crystal, symmetry, case, method, remark, result
YHg2, P6/mmm, -, DFT (r2SCAN), -, Y-4d N(EF) per eV per Y atom 1.07; Hg-5d N(EF) per eV per Hg atom 0.023
Mg2AlSbO6, R3, mobile electrons, HSE06 with spin–orbit coupling, -, Seebeck coefficient at 600 K and a carrier concentration of 1e+18 cm⁻³ -470 uV/K; Seebeck coefficient at 600 K and a carrier concentration of 1e+19 cm⁻³ -275 uV/K; Seebeck coefficient at 600 K and a carrier concentration of 1e+20 cm⁻³ -108 uV/K
Ba2CePtO6, Fm-3m, at 600 K, DFT (r2SCAN), -, median mean free path Λ of thermal energy carriers 3.7 nm; median group velocity of heat-carrying phonons 2.7 km/s; median relaxation time of heat-carrying phonons 2.0 ps
Ti2AlN(0001) on a LaOS(111) substrate, -, -, r2SCAN+rVV10, this method failed a lab check: work of separation, work of separation 1.59 J/m²